Computed values

1. NaPt2S3 [R-3m, rhombohedral]: DFT-LDA volume of the unit cell (hexagonal axes, 36 atoms) 702.9 Å³
2. Sr4AsNbO8 [C2/m]: SevenNet-l3i5 (machine-learned potential) volume of the conventional unit cell 426.9 Å³, number of atoms in the cell 28